{"formula": "hexagonal Nb2Cu3Al", "sg": "P6_3/mmc, hexagonal", "xc": "DFT (PBEsol)", "cell volume (12 atoms) [Å³]": 165.9, "volume per atom [Å³]": 13.82}
{"formula": "HgS", "sg": "P3121", "xc": "DFT-LDA", "volume of the unit cell [Å³]": 120.3, "number of formula units Z": 3}
{"formula": "tetragonal Pd3Ag", "sg": "I4/mmm, tetragonal", "xc": "r2SCAN meta-GGA", "cell volume V (8 atoms) [Å³]": 123.8, "volume per atom [Å³]": 15.47}
{"formula": "B2 MnNi", "sg": "Pm-3m", "xc": "DFT (PBE)", "unit cell volume (2 atoms) [Å³]": 24.91}
{"formula": "tetragonal TiNI", "sg": "P4/nmm, tetragonal", "xc": "r²SCAN+rVV10", "unit cell volume (Z = 2) [Å³]": 139.5, "volume per atom [Å³]": 23.25}
{"formula": "rhombohedral BaCaTe2", "sg": "R-3m, rhombohedral", "xc": "rMS-RPBEl", "volume of the conventional unit cell (hexagonal axes, 12 atoms) [Å³]": 471.8}
{"formula": "Sr2Ca2SbBiO", "sg": "I4mm", "xc": "DFT (PBEsol)", "unit cell volume [Å³]": 384.8, "number of atoms in the cell": 14, "volume per atom [Å³]": 27.49}
{"formula": "tetragonal BaIn2Al2", "sg": "I4/mmm, tetragonal", "xc": "r2SCAN meta-GGA", "unit cell volume [Å³]": 266.5, "number of formula units Z": 2}
{"formula": "ZrHfO4", "sg": "I-4m2", "xc": "MACE-MPA-0 (machine-learned potential)", "unit cell volume [Å³]": 175.6, "number of formula units Z": 2}
{"formula": "PdCd4", "sg": "Im-3m", "xc": "r2SCAN meta-GGA", "unit-cell volume [Å³]": 240.0, "number of formula units Z": 2, "volume per atom [Å³]": 24.00}
{"formula": "orthorhombic KFeSi4O10", "sg": "P2_12_12, orthorhombic", "xc": "r²SCAN+U", "unit-cell volume (32 atoms) [Å³]": 433.3}
{"formula": "orthorhombic Al4CO4", "sg": "Cmc2_1, orthorhombic", "xc": "r²SCAN+rVV10", "volume of the unit cell (Z = 4) [Å³]": 442.4}
{"formula": "Co2Ni3", "sg": "I4/mmm", "xc": "EAM (force field)", "cell volume [Å³]": 110.0, "number of atoms in the cell": 10, "volume per atom [Å³]": 11.00}
{"formula": "orthorhombic FeCo14Ga", "sg": "Cmmm, orthorhombic", "xc": "r2SCAN meta-GGA", "unit cell volume [Å³]": 357.1, "number of atoms in the cell": 32, "volume per atom [Å³]": 11.16}
{"formula": "TaPtSe4", "sg": "C2/m", "xc": "PBE+D3(BJ)", "cell volume V (Z = 2) [Å³]": 260.2, "volume per atom [Å³]": 21.68}
{"formula": "Mg5ZnTeS2Se3", "sg": "P1", "xc": "OFR2", "cell volume (12 atoms) [Å³]": 298.7}